Calculated properties

r2SCAN+D4 gives Br1 Ca1 N1 Sr1 (P63mc) (remark: without LO-TO splitting) a maximum zone-center phonon frequency (no LO-TO splitting) of 477 1/cm. DFT-PBEsol predicts that the (10-10) surface of Hf2N (P-3m1) (11.1 Å film) has a work function φ of 3.49 eV. DFT-r2SCAN gives FePd6Sn (P4/mmm) a Vzz at the Fe nucleus of 0.09 ×10²¹ V/m² and an EFG asymmetry (Fe) of 0.00. DFT-r2SCAN gives Ga4 Sc2 Zr1 (Immm) a highest spin moment in any atom-centred sphere of 0.18 Bohr magnetons. r2SCAN+rVV10 predicts that C12H9Br3N2Zn (P-1) has an average electron effective mass of 5.20 m_0. r2SCAN+rVV10 predicts that Cr1 S3 Sb1 (Pnma) has an average electron effective mass of 1.10 m_0. the study of a defect in DD-RSH-CAM (with r2SCAN+rVV10's lattice and size correction) gives a Cl(i) center in Be1 Cd3 Te4 (P-43m) a donor ionisation energy EC − ED calculated with DD-RSH-CAM of 1.80 eV, a DD-RSH-CAM acceptor ionisation energy of the defect, measured from the valence band edge of 0.63 eV and a deepest defect level from the nearest band edge (DD-RSH-CAM) of 0.63 eV. r2SCAN+U gives Mg2Mn3O8 (R-3m) a ΔEf of -2.13 eV atom⁻¹. DFT-HSE06 gives Co3CuAl4 (P4/mmm) a wavenumber of the lowest-lying optical phonon at the Brillouin zone centre (negative if imaginary) of 116.6 1/cm. HLE16 predicts that orthorhombic KAlO2 (-0.8% (001) biaxial strain) has an average electron effective mass of 0.53 m_0. DFT-HSE06 predicts that a Ge(Si) center in a-Si42.86N57.14 (remark: this method missed its lab check in oxides; a learned potential made the glass; only 3 of 6 sites gave a value) has a std. dev. over sites, vertical level vs. VBM, +1 → 0 of 0.03 eV. r2SCAN+rVV10 gives Mg1 Te8 Tl4 U3 (R-3m) a PDOS(EF) of thallium 6s orbitals per eV per atom of Tl of 0.001, a PDOS(EF) of thallium 6p orbitals per eV per atom of Tl of 0.022, a PDOS(EF) of uranium 6d orbitals per eV per atom of U of 0.12, a PDOS(EF) of uranium 5f orbitals per eV per atom of U of 0.70, a PDOS(EF) of tellurium 5s orbitals per eV per atom of Te of 0.002 and a PDOS(EF) of tellurium 5p orbitals per eV per atom of Te of 0.064. the Bethe-Salpeter equation (on r2SCAN's bands) gives Na1 Nb1 O6 Sr3 (R-3c) (gap: HSE06) a BSE-calculated electron–hole binding energy of the lowest-lying spin-singlet exciton of 1.262 eV, an energy of the first bright exciton relative to the lowest singlet exciton of 189 meV, an energy difference ΔE between the first non-dark singlet state and the lowest singlet state of 179 meV, a total oscillator strength of the first bright excitonic transition of 0.15 per nm³, a lowest bright exciton oscillator strength for optimally polarised light of 0.2 per nm³ and a ΔEST of 262.3 meV. r2SCAN+rVV10 gives Fe1 S2 Se2 W1 (C2/m) (in the unit cell of SnWS2Se2) (remark: doubtful) a spin polarisation near the Fermi level of -22.42 %. DFT-r2SCAN gives S3 Si2 Te1 Y6 (C2/m) a PDOS(EF) of yttrium 4d orbitals per eV per atom of Y of 0.45, a PDOS(EF) of silicon 3p orbitals per eV per atom of Si of 0.11, a PDOS(EF) of tellurium 5s orbitals per eV per atom of Te of 0.003, a PDOS(EF) of tellurium 5p orbitals per eV per atom of Te of 0.080 and a PDOS(EF) of sulfur 3p orbitals per eV per atom of S of 0.048. r2SCAN shifted to the HSE06 gap+SOC gives Br2 H6 N2 Pb1 (C2/m) a zero-frequency electronic refractive index of 1.87, a high-frequency relative permittivity of 3.49, an index of refraction n for 589 nm light of 1.94, an optical birefringence (λ → ∞) of 0.203, a birefringence at 589 nm of 0.250 and a constringence of 15. r2SCAN+rVV10 with HSE06 band edges predicts that a N(S) center in ordered CdTe0.75S0.25 (Pmn21) (Δμ at the growth limit of lowest defect ΔHf) has a formation energy at the VBM for charge state 0 of 3.25 eV and a formation energy at the VBM for charge state -1 of 3.33 eV. DFT-r2SCAN predicts that Mg4 O24 Sc3 Si8 (P2) has a worst-axis resistivity scaling figure of merit ρ0 × λ of 624 ×10⁻¹⁶ Ω m² and a degree of transport spin polarisation of -75 %. DFT-r2SCAN gives Au2 Sb1 Si1 (R-3m) an avg. Bader charge (Au) of -0.68 e, an avg. Bader charge (Si) of 0.79 e and an avg. Bader charge (Sb) of 0.56 e. PET-OMat-S (machine-learned potential) predicts that As1 Ga1 In4 Sb4 (Imm2) (-1.2% (001) biaxial strain) has an elastic strain energy of 1.742 meV per atom and a mean in-plane normal stress in the tension-positive convention of -0.696 GPa. r2SCAN+rVV10 predicts that Th3IrO4H5 (P4/mmm) (no spin) has a ΔEf of -2.20 eV atom⁻¹. DFT-r2SCAN gives Ge6 V6 Y1 (Immm) a density of states at the Fermi level of 0.32 per eV per atom. DFT-r2SCAN predicts that YNbRh2Bi2 (Pmn21) has a n (E ∥ a) of 4.391, a refractive index for polarisation parallel to the b-axis of 4.360 and a refractive index for polarisation parallel to the c-axis of 4.416. DFT-r2SCAN gives V(O)–Ga(Ge) in rutile GeO2 a metastable (0/+1) thermodynamic transition level above the valence band edge of 2.15 eV and a metastable (-1/0) thermodynamic transition level above the valence band edge of 1.86 eV.